Calculated properties

[r²SCAN] MoTaHf (space group Imma): reflectivity at 450 nm = 64 %, reflectivity at 550 nm = 60 %, reflectivity at 633 nm = 59 %, reflectivity at 650 nm = 58 %
[r²SCAN] Al₄PtRu₃ (space group Pmmm): reflectivity at 450 nm = 42 %, reflectivity at 550 nm = 39 %, reflectivity at 633 nm = 37 %, reflectivity at 650 nm = 37 %
[r²SCAN] Al₂YLa₂ (space group P4/mbm): reflectivity at 450 nm = 55 %, reflectivity at 550 nm = 51 %, reflectivity at 633 nm = 47 %, reflectivity at 650 nm = 48 %
[r²SCAN] Pd₅ZrAs (space group P4/mmm): reflectivity at 450 nm = 54 %, reflectivity at 550 nm = 60 %, reflectivity at 633 nm = 60 %, reflectivity at 650 nm = 59 %
[r²SCAN] Au₅RhMg₂ (space group Pbam): reflectivity at 450 nm = 60 %, reflectivity at 550 nm = 59 %, reflectivity at 633 nm = 63 %, reflectivity at 650 nm = 63 %
[r²SCAN] AuRhFe₂ (space group P4/mmm): reflectivity at 450 nm = 56 %, reflectivity at 550 nm = 61 %, reflectivity at 633 nm = 67 %, reflectivity at 650 nm = 67 %
[r2SCAN+rVV10] RhBi4 (space group P4/nbm): reflectivity at 450 nm = 60 %, reflectivity at 550 nm = 58 %, reflectivity at 633 nm = 58 %, reflectivity at 650 nm = 57 %
[r²SCAN] LaCaC₄ (space group C2/m): reflectivity at 450 nm = 8 %, reflectivity at 550 nm = 5 %, reflectivity at 633 nm = 43 %, reflectivity at 650 nm = 53 %
[r²SCAN] Pd₂LaCaP₂ (space group P3̄m1): reflectivity at 450 nm = 38 %, reflectivity at 550 nm = 35 %, reflectivity at 633 nm = 39 %, reflectivity at 650 nm = 40 %
[r2SCAN+U] InFeBa₂O₆ (space group P4/mmm): reflectivity at 450 nm = 24 %, reflectivity at 550 nm = 19 %, reflectivity at 633 nm = 19 %, reflectivity at 650 nm = 18 %
[r²SCAN] Ru₂Ti₃Hf (space group P4/mmm): reflectivity at 450 nm = 57 %, reflectivity at 550 nm = 54 %, reflectivity at 633 nm = 58 %, reflectivity at 650 nm = 59 %
[r²SCAN] LaPdZn2Ga (space group Imm2): reflectivity at 450 nm = 52 %, reflectivity at 550 nm = 52 %, reflectivity at 633 nm = 64 %, reflectivity at 650 nm = 65 %
[r²SCAN] CuPd₆Ta (space group P4/mmm): reflectivity at 450 nm = 62 %, reflectivity at 550 nm = 65 %, reflectivity at 633 nm = 64 %, reflectivity at 650 nm = 63 %
[r²SCAN] V6CoAu (space group Pm-3): reflectivity at 450 nm = 60 %, reflectivity at 550 nm = 67 %, reflectivity at 633 nm = 69 %, reflectivity at 650 nm = 69 %
[r²SCAN] Pt₄Th₃ (space group R3̄): reflectivity at 450 nm = 44 %, reflectivity at 550 nm = 47 %, reflectivity at 633 nm = 52 %, reflectivity at 650 nm = 52 %
[r2SCAN+rVV10] AgSb₂Se₄ (space group C2/m): reflectivity at 450 nm = 51 %, reflectivity at 550 nm = 47 %, reflectivity at 633 nm = 42 %, reflectivity at 650 nm = 41 %
[r²SCAN] Bi₂AgNi (space group P3̄m1): reflectivity at 450 nm = 62 %, reflectivity at 550 nm = 60 %, reflectivity at 633 nm = 64 %, reflectivity at 650 nm = 64 %
[r²SCAN] Ti₃CBi (space group Cmcm): reflectivity at 450 nm = 43 %, reflectivity at 550 nm = 45 %, reflectivity at 633 nm = 47 %, reflectivity at 650 nm = 47 %
[r²SCAN] Co₄Zr₃Mg (space group R3̄m): reflectivity at 450 nm = 52 %, reflectivity at 550 nm = 50 %, reflectivity at 633 nm = 50 %, reflectivity at 650 nm = 51 %
[r²SCAN] ZnAu₃Cu (space group C2/c): reflectivity at 450 nm = 49 %, reflectivity at 550 nm = 72 %, reflectivity at 633 nm = 89 %, reflectivity at 650 nm = 90 %
[r²SCAN] Cu₅Rh₃ (space group R3̄m): reflectivity at 450 nm = 64 %, reflectivity at 550 nm = 69 %, reflectivity at 633 nm = 71 %, reflectivity at 650 nm = 71 %
[r²SCAN] AlIn₂Zr (space group P4/mmm): reflectivity at 450 nm = 56 %, reflectivity at 550 nm = 54 %, reflectivity at 633 nm = 53 %, reflectivity at 650 nm = 52 %
[r²SCAN] AgPd₈Ca₃ (space group R3m): reflectivity at 450 nm = 49 %, reflectivity at 550 nm = 56 %, reflectivity at 633 nm = 62 %, reflectivity at 650 nm = 62 %
[r²SCAN] Ga₂Ir₂La (space group P4/nmm): reflectivity at 450 nm = 55 %, reflectivity at 550 nm = 54 %, reflectivity at 633 nm = 55 %, reflectivity at 650 nm = 56 %
[r²SCAN] YCeS₂F₂ (space group P4mm): reflectivity at 450 nm = 21 %, reflectivity at 550 nm = 19 %, reflectivity at 633 nm = 18 %, reflectivity at 650 nm = 18 %
[r²SCAN] BiCo₆Sc₁₂ (space group Im3̄): reflectivity at 450 nm = 55 %, reflectivity at 550 nm = 54 %, reflectivity at 633 nm = 54 %, reflectivity at 650 nm = 54 %
[r²SCAN] AuRhRuNb (space group Pmmm): reflectivity at 450 nm = 65 %, reflectivity at 550 nm = 64 %, reflectivity at 633 nm = 65 %, reflectivity at 650 nm = 65 %
[r²SCAN] Pd₂Mg₂CaAs₂ (space group R3̄m): reflectivity at 450 nm = 36 %, reflectivity at 550 nm = 35 %, reflectivity at 633 nm = 43 %, reflectivity at 650 nm = 43 %
[r²SCAN] Ru₅ZrSc₄ (space group P4/mmm): reflectivity at 450 nm = 42 %, reflectivity at 550 nm = 44 %, reflectivity at 633 nm = 42 %, reflectivity at 650 nm = 41 %
[r²SCAN] CuPd₄Fe (space group Cmmm): reflectivity at 450 nm = 65 %, reflectivity at 550 nm = 66 %, reflectivity at 633 nm = 69 %, reflectivity at 650 nm = 69 %
[r²SCAN] Al₃ZnAu₄Ca₂ (space group P4̄m2): reflectivity at 450 nm = 66 %, reflectivity at 550 nm = 69 %, reflectivity at 633 nm = 73 %, reflectivity at 650 nm = 74 %
[r²SCAN] Ni₅CaP₃ (space group Cmcm): reflectivity at 450 nm = 46 %, reflectivity at 550 nm = 55 %, reflectivity at 633 nm = 53 %, reflectivity at 650 nm = 53 %